Computed values

crystal  space group  functional  S_vib at 50 K [J/(mol K)]  S_vib at 100 K [J/(mol K)]  S_vib at 200 K [J/(mol K)]  S_vib at 298 K [J/(mol K)]  S_vib at 600 K [J/(mol K)]  S_vib at 1000 K [J/(mol K)]
Ga2AlCrSe6  C2/c  r²SCAN  44  123  253  343  512  638